BiSbTe3 in P2/m; r2SCAN+rVV10; heat capacity C_v at 50 K 78.0 J/(mol K); heat capacity C_v at 100 K 109.0 J/(mol K); heat capacity C_v at 200 K 120.5 J/(mol K); heat capacity C_v at 298 K 122.5 J/(mol K); heat capacity C_v at 600 K 124.0 J/(mol K); heat capacity C_v at 1000 K 124.5 J/(mol K)
Zr6Sn2O in P4/mnc, No. 128; DFT (r2SCAN); energy above the ground-state hull 120 meV/atom; energy of cohesion 5.76 eV/atom; N(E_F) 0.54 per eV per atom; γ_bare 11.52 mJ/(mol K²); calculated density 7.36 g/cm3; SOC-corrected formation energy -0.927 eV/atom
La6Rh2PtN in R3, No. 146; DFT (r2SCAN); energy above the ground-state hull 96 meV/atom; energy of cohesion 5.34 eV/atom; N(E_F) 0.80 per eV per atom; γ_bare 18.8 mJ/(mol K²); calculated density 7.36 g/cm3; SOC-corrected formation energy -0.833 eV/atom
ScMn2Al4 in I4/mmm, No. 139; PBEsol+DMFT; electronic specific-heat coefficient γ 39.137 mJ/(mol K²)
SrLaS2F in P4/nmm, No. 129; DFT (r2SCAN); vib. entropy (50 K) 18.5 J/(mol K); vib. entropy (100 K) 57.5 J/(mol K); vib. entropy (200 K) 122.5 J/(mol K); vib. entropy (298 K) 167.5 J/(mol K); vib. entropy (600 K) 251.0 J/(mol K); vib. entropy (1000 K) 314.0 J/(mol K)
NbCoB2 in Pnma, No. 62; DFT (r2SCAN); heat capacity C_v at 50 K 6.0 J/(mol K); heat capacity C_v at 100 K 25.2 J/(mol K); heat capacity C_v at 200 K 54.4 J/(mol K); heat capacity C_v at 298 K 71.6 J/(mol K); heat capacity C_v at 600 K 90.8 J/(mol K); heat capacity C_v at 1000 K 96.4 J/(mol K)
glassy tantalum aluminum titanium oxide (Al/(Ta+Al+Ti) = 0.29, Ti/(Ta+Al+Ti) = 0.17); r2SCAN+rVV10 (remark: a learned potential made the glass); S_vib at T = 300 K 2.18 k_B per atom; zero-point vibrational energy 77.2 meV/atom
MgNiO2 in R-3m, No. 166; r2SCAN, quasi-harmonic to first order, at constant pressure, with the electrons' part, if any; r2SCAN isobaric heat capacity at 300 K 78.8 J/(mol K)
IrPd3 in Pm-3m, on the lattice of IrRh3; PBEsol+DMFT; electronic specific-heat coefficient γ 10.848 mJ/(mol K²)
Zn3N2 in Ia-3; DFT (r2SCAN); vib. entropy (50 K) 10.5 J/(mol K); vib. entropy (100 K) 37.5 J/(mol K); vib. entropy (200 K) 87.0 J/(mol K); vib. entropy (298 K) 125.5 J/(mol K); vib. entropy (600 K) 204.0 J/(mol K); vib. entropy (1000 K) 265.5 J/(mol K) [experimental value: standard entropy 140.2 J/(mol K) (298 K)]
Mg3Pt3Al in Cmmm, No. 65; DFT (r2SCAN); energy above the ground-state hull 81 meV/atom; energy of cohesion 4.53 eV/atom; N(E_F) 0.32 per eV per atom; γ_bare 5.25 mJ/(mol K²); calculated density 9.55 g/cm3; SOC-corrected formation energy -0.815 eV/atom
glassy zirconium titanium strontium silicon oxide (Ti/(Zr+Ti+Sr+Si) = 0.28, Sr/(Zr+Ti+Sr+Si) = 0.23, Si/(Zr+Ti+Sr+Si) = 0.2); r2SCAN+rVV10 (remark: a learned potential made the glass); S_vib at T = 300 K 2.27 k_B per atom; zero-point vibrational energy 74.7 meV/atom
RuPtCuAl3 in Pmm2, No. 25; PBEsol+DMFT; electronic specific-heat coefficient γ 19.962 mJ/(mol K²)
Hf3Zr2N4 in C2/m, No. 12; DFT (r2SCAN); energy above the ground-state hull 44 meV/atom; energy of cohesion 7.24 eV/atom; N(E_F) 0.33 per eV per atom; γ_bare 6.93 mJ/(mol K²); calculated density 10.9 g/cm3; SOC-corrected formation energy -1.724 eV/atom
glassy titanium germanium hafnium lanthanum oxide (Ge/(Ti+Ge+Hf+La) = 0.31, Hf/(Ti+Ge+Hf+La) = 0.26, La/(Ti+Ge+Hf+La) = 0.07); r2SCAN+rVV10 (remark: a learned potential made the glass); S_vib at T = 300 K 2.27 k_B per atom; zero-point vibrational energy 73.3 meV/atom
Mg3Au2In in P4/mmm, No. 123; DFT (r2SCAN); energy above the ground-state hull 29 meV/atom; energy of cohesion 2.85 eV/atom; N(E_F) 0.30 per eV per atom; γ_bare 4.26 mJ/(mol K²); calculated density 8.36 g/cm3; SOC-corrected formation energy -0.465 eV/atom
Mo2Be3B2 in C2/m, No. 12; DFT (r2SCAN); energy above the ground-state hull 8 meV/atom; energy of cohesion 5.36 eV/atom; N(E_F) 0.25 per eV per atom; γ_bare 4.20 mJ/(mol K²); calculated density 6.11 g/cm3
ScPt5Sb in P4/mmm, No. 123; DFT (r2SCAN); energy above the ground-state hull 0.0 meV/atom; energy of cohesion 5.81 eV/atom; N(E_F) 0.12 per eV per atom; γ_bare 1.89 mJ/(mol K²); calculated density 15.67 g/cm3; SOC-corrected formation energy -0.771 eV/atom
LiPd7As2 in I4/mmm, No. 139; r2SCAN, harmonic, at constant volume; C_V(298 K) from r2SCAN harmonic phonons 236 J/(mol K)
Y2CuGe in P21/m, No. 11; DFT (r2SCAN); energy above the ground-state hull 39 meV/atom; energy of cohesion 4.66 eV/atom; N(E_F) 0.49 per eV per atom; γ_bare 4.64 mJ/(mol K²); calculated density 5.83 g/cm3
Hf2VTe4 in C2/m, No. 12; r2SCAN+rVV10; energy above the ground-state hull 6 meV/atom; energy of cohesion 4.88 eV/atom; N(E_F) 0.37 per eV per atom; γ_bare 6.02 mJ/(mol K²); calculated density 8.50 g/cm3; SOC-corrected formation energy -0.825 eV/atom
PdNiIn2 in Fm-3m, No. 225; PBEsol+DMFT; electronic specific-heat coefficient γ 4.264 mJ/(mol K²)
rock-salt calcium oxide (CaO) in Fm-3m, No. 225; DFT (r2SCAN); vib. entropy (50 K) 0.8 J/(mol K); vib. entropy (100 K) 6.6 J/(mol K); vib. entropy (200 K) 24.2 J/(mol K); vib. entropy (298 K) 39.6 J/(mol K); vib. entropy (600 K) 71.2 J/(mol K); vib. entropy (1000 K) 96.0 J/(mol K) [experimental value: standard entropy 38.1 J/(mol K) (cubic, 298 K)]
amorphous As42Se58; r2SCAN+rVV10 (remark: a learned potential made the glass); S_vib at T = 300 K 5.03 k_B per atom; zero-point vibrational energy 26.2 meV/atom
RuPd5 in P-62m, No. 189; PBEsol+DMFT; electronic specific-heat coefficient γ 45.018 mJ/(mol K²)
Ti6PdAu in Pm-3, No. 200; DFT (r2SCAN); lowest Γ-point phonon frequency excluding acoustic modes (imaginary reported as negative) 120.5 1/cm; mean linear thermal expansivity at 300 K 9.291 ppm/K; Grüneisen coefficient at a temperature of 300 K 1.680; heat capacity C_p at 300 K 195.36 J/(mol K); S_298.15 253.36 J/(mol K)
TiVN2 in R-3m, No. 166, under uniaxial strain of +1.2% in the [11-20] direction; PBEsol+DMFT; electronic specific-heat coefficient γ 8.872 mJ/(mol K²)
CrPt6Al in P4/mmm, No. 123; DFT (r2SCAN); energy above the ground-state hull 17 meV/atom; energy of cohesion 5.66 eV/atom; N(E_F) 1.08 per eV per atom; γ_bare 20.32 mJ/(mol K²); calculated density 17.54 g/cm3; SOC-corrected formation energy -0.499 eV/atom
Ta2NbB2 in P4/mbm; DFT (r2SCAN); energy above the ground-state hull 4 meV/atom; energy of cohesion 7.67 eV/atom; N(E_F) 0.24 per eV per atom; γ_bare 2.85 mJ/(mol K²); calculated density 12.57 g/cm3; SOC-corrected formation energy -0.727 eV/atom
IrCuSn2 in P-3m1; DFT (r2SCAN); energy above the ground-state hull 74 meV/atom; energy of cohesion 4.53 eV/atom; N(E_F) 0.42 per eV per atom; γ_bare 4.00 mJ/(mol K²); calculated density 10.67 g/cm3; SOC-corrected formation energy -0.138 eV/atom
VZn3Ga3 in R-3m, No. 166; DFT (r2SCAN); energy above the ground-state hull 26 meV/atom; energy of cohesion 2.64 eV/atom; N(E_F) 0.25 per eV per atom; γ_bare 4.06 mJ/(mol K²); calculated density 6.96 g/cm3
Pa5PuN6 in C2/m; DFT (r2SCAN); energy above the ground-state hull 7 meV/atom; energy of cohesion 7.08 eV/atom; N(E_F) 0.58 per eV per atom; γ_bare 16.6 mJ/(mol K²); calculated density 13.58 g/cm3; SOC-corrected formation energy -1.784 eV/atom